Computed values

crystal	space group	theory	remark	result	lab value
monoclinic Cm4VO4Se4	C2/m	r²SCAN	-	energy above the convex hull 0.0 meV/atom; atomization energy per atom 5.84 eV per atom; theoretical density 9.00 g/cm3; total moment μ_tot 0.00 μB per formula unit; formation energy with SOC -2.644 eV per atom	-
CaCl2·4H2O	P21/c	r2SCAN+rVV10	-	energy above the convex hull 19 meV/atom; atomization energy per atom 3.75 eV per atom; theoretical density 1.67 g/cm3	CaCl2(H2O)4 (P-1): density = 1.83 g/cm³ (298 K)
orthorhombic CsB3S5	P2_12_12_1	r²SCAN	-	energy above the convex hull 10 meV/atom; atomization energy per atom 4.54 eV per atom; theoretical density 2.50 g/cm3	-
hexagonal FrEuO2	P6_3/mmc	r²SCAN	-	energy above the convex hull 0.0 meV/atom; theoretical density 8.40 g/cm3; formation energy with SOC -2.400 eV per atom	-
Rb2KGeBr5	Cmc21	r2SCAN+rVV10	-	energy above the convex hull 38 meV/atom; atomization energy per atom 3.07 eV per atom; theoretical density 3.70 g/cm3	-
SrCa2FeH8	P-3m1	r²SCAN	-	energy above the convex hull 62 meV/atom; atomization energy per atom 3.00 eV per atom; theoretical density 2.80 g/cm3	-
C15H11Cl2N3O2S	P-1	r2SCAN+rVV10	-	energy above the convex hull 304 meV/atom; atomization energy per atom 5.04 eV per atom; theoretical density 1.57 g/cm3	-
monoclinic CuHgI2	P2/m	r2SCAN+rVV10	-	energy above the convex hull 58 meV/atom; atomization energy per atom 2.14 eV per atom; theoretical density 6.62 g/cm3; formation energy with SOC -0.179 eV per atom	-
NiO2	R-3m	r2SCAN+U+rVV10	-	energy above the convex hull 156 meV/atom; theoretical density 5.17 g/cm3	-
triclinic K4InO3	P-1	r²SCAN	-	energy above the convex hull 5 meV/atom; atomization energy per atom 3.18 eV per atom; theoretical density 3.10 g/cm3	-
triclinic SmPSe4	P-1	r2SCAN+rVV10	4f levels left out	energy above the convex hull 0.0 meV/atom; theoretical density 4.99 g/cm3	-
monoclinic Ba3CrZr2O9	C2/m	r2SCAN+U	-	energy above the convex hull 34 meV/atom; theoretical density 6.33 g/cm3	-
cubic NaBa2CuH6	Fm-3m	r²SCAN	-	energy above the convex hull 39 meV/atom; atomization energy per atom 2.73 eV per atom; theoretical density 4.55 g/cm3	-
CsSrBr2Cl	P4/mbm	r2SCAN+rVV10	-	energy above the convex hull 46 meV/atom; atomization energy per atom 3.81 eV per atom; theoretical density 3.56 g/cm3	-
tetragonal KAc5S8	I-4	r2SCAN+rVV10	-	energy above the convex hull 0.0 meV/atom; atomization energy per atom 5.67 eV per atom; theoretical density 6.42 g/cm3; formation energy with SOC -2.473 eV per atom	-
tetragonal FrCuF3	I4/mcm	r²SCAN	-	energy above the convex hull 9 meV/atom; theoretical density 6.50 g/cm3; formation energy with SOC -2.300 eV per atom	-